First-principles data

According to r²SCAN+rVV10, a film of Pd(111) on TiAl-ended Ti₃AlN(001) (remark: this method failed its lab check) has an ideal work of separation of 4.72 J/m², an effective work of adhesion min(W_sep, 2γ_metal) of 3.78 J/m² and a θ_c of 0 °.
According to r²SCAN+rVV10, RbBr(100)/InNbO₄(11-1) has an ideal work of separation of 0.456 J/m², a shortest interfacial contact distance of 2.71 Å and an interfacial dipole energy of -1.54 eV.
At the r²SCAN+rVV10 level, TiIr₃(111)/monoclinic MoO₂(010) shows an ideal work of separation of 2.84 J/m², a shortest interfacial contact distance of 1.87 Å and a contact potential V_c of -1.14 eV.
At the r²SCAN+rVV10 level, TiO₂(112) [I4₁/amd]/KF(100) shows an ideal work of separation of 0.36 J/m², a shortest interfacial contact distance of 2.65 Å and an interfacial dipole energy of 1.06 eV.
According to r²SCAN+rVV10, PdSb₂(100)/TiN(100) has an ideal work of separation of 1.02 J/m², a shortest interfacial contact distance of 2.85 Å and a contact potential V_c of 1.75 eV.
According to r²SCAN+rVV10, Ru(0001)/K₂O(111) (remark: this method failed a lab check: work of separation) has an ideal work of separation of 0.643 J/m².
At the r²SCAN+rVV10 level, NbGa₃(001)/Be₂C(111) (remark: this method failed a lab check: work of separation) shows an ideal work of separation of 1.63 J/m².
At the r²SCAN+rVV10 level, Mg(0001)/4H SiC(0001)A (remark: this method failed a lab check: work of separation) shows an ideal work of separation of 2.65 J/m².
At the r²SCAN+rVV10 level, LiZn(110)/InF₃(10-14) (remark: this method failed a lab check: work of separation) shows an ideal work of separation of 2.41 J/m².
At the r²SCAN+rVV10 level, BeSiN₂(010)/Si₂CN₄(100) shows an ideal work of separation of 2.26 J/m², a shortest interfacial contact distance of 1.72 Å and an interfacial dipole energy of 0.472 eV.
At the r²SCAN+rVV10 level, Bi₂SiO₅(110)/Bi₂GeO₅(110) shows an ideal work of separation of 1.76 J/m², a shortest interfacial contact distance of 2.16 Å and an interfacial dipole energy of -0.126 eV.
According to r²SCAN+rVV10, TiTc(100)/TaMoN(001) has an ideal work of separation of 4.53 J/m², a shortest interfacial contact distance of 2.08 Å and a contact potential V_c of 1.37 eV.
At the r²SCAN+rVV10 level, a film of Au(001) on MgWO₄(010) (remark: this method failed a lab check: a work of adhesion's change between two substrates) shows an ideal work of separation of 0.570 J/m², an effective work of adhesion min(W_sep, 2γ_metal) of 0.570 J/m² and a θ_c of 126 °.
According to r²SCAN+rVV10, Tc(0001)/La₂SiO₅(010) (remark: this method failed a lab check: work of separation) has an ideal work of separation of 1.12 J/m².
At the r²SCAN+rVV10 level, Ca₂GeO₄(100)/InGaN₂(110) [wurtzite (10-10)] shows an ideal work of separation of 1.85 J/m², a shortest interfacial contact distance of 2.04 Å and an interfacial dipole energy of -2.24 eV.
According to r²SCAN+rVV10, ScF₃(110)/WS₂(0001) has an ideal work of separation of 0.146 J/m², a shortest interfacial contact distance of 2.92 Å and an interfacial dipole energy of 0.380 eV.
According to r²SCAN+rVV10, Pm-3m LaCd(110) on I4/mcm Fe2B(211) has an ideal work of separation of 2.92 J/m², a shortest interfacial contact distance of 2.55 Å and a contact potential V_c of -1.54 eV.
According to r²SCAN+rVV10, Pt(100)/MgTe₂O₅(110) (remark: this method failed a lab check: work of separation) has an ideal work of separation of 0.99 J/m².
According to r²SCAN+rVV10, LaLuO₃(100)/CuGaSe₂(110) has an ideal work of separation of 1.12 J/m², a shortest interfacial contact distance of 1.85 Å and an interfacial dipole energy of -0.844 eV.
At the r²SCAN+rVV10 level, CdTe(100)/PbTe(100) shows an ideal work of separation of 0.561 J/m², a shortest interfacial contact distance of 3.14 Å and an interfacial dipole energy of 0.477 eV.
According to r²SCAN+rVV10, Ru₄Si₃(010)/YAg(111) has an ideal work of separation of 2.87 J/m², a shortest interfacial contact distance of 2.54 Å and a contact potential V_c of 2.22 eV.
At the r²SCAN+rVV10 level, MoN(10-10)/HfSi₂(010) shows an ideal work of separation of 3.35 J/m², a shortest interfacial contact distance of 2.19 Å and a contact potential V_c of 0.16 eV.
According to r²SCAN+rVV10, P-3m1 SrZn2P2(0001) on I41/a SrWO4(101) has an ideal work of separation of 0.62 J/m², a shortest interfacial contact distance of 2.07 Å and an interfacial dipole energy of 1.54 eV.
According to r²SCAN+rVV10, a film of CuAu(101) on MoB₂(10−14) has an ideal work of separation of 2.72 J/m², an effective work of adhesion min(W_sep, 2γ_metal) of 2.72 J/m², a θ_c of 21 ° and a film–substrate separation of 1.81 Å.
At the r²SCAN+rVV10 level, Mo₅Si₃(101)/Pd₃Sn(111) shows an ideal work of separation of 3.35 J/m², a shortest interfacial contact distance of 2.41 Å and a contact potential V_c of -0.24 eV.
According to r²SCAN+rVV10, a film of Sb(0001) on LaAlO₃(10−14) (remark: this method failed a lab check: a work of adhesion's change between two substrates) has an ideal work of separation of 0.390 J/m² and an effective work of adhesion min(W_sep, 2γ_metal) of 0.394 J/m².
At the r²SCAN+rVV10 level, TaN(10-11) [P-62m]/Bi₂SiO₅(100) (remark: this method failed a lab check: work of separation) shows an ideal work of separation of 2.84 J/m².
At the r²SCAN+rVV10 level, hexagonal BN(0001)/RbLaSe₂(10-14), fit 2 shows an ideal work of separation of 0.306 J/m², a shortest interfacial contact distance of 3.43 Å and an interfacial dipole energy of -0.259 eV.
At the r²SCAN+rVV10 level, Sr₃Sn₂O₇(100)/LaN(100) shows an ideal work of separation of 0.713 J/m², a shortest interfacial contact distance of 2.52 Å and an interfacial dipole energy of -0.765 eV.
According to r²SCAN+rVV10, Mg(0001)/LaMg₂(111) has an ideal work of separation of 1.53 J/m², a shortest interfacial contact distance of 3.08 Å and a contact potential V_c of 0.766 eV.
At the r²SCAN+rVV10 level, YPtSb(110)/ZnSe(110) shows an ideal work of separation of 0.876 J/m², a shortest interfacial contact distance of 2.43 Å and an interfacial dipole energy of -0.843 eV.
According to r²SCAN+rVV10, cubic CuI(100)/ZnTe(100), fit 2 has an ideal work of separation of 1.18 J/m², a shortest interfacial contact distance of 2.51 Å and an interfacial dipole energy of 0.193 eV.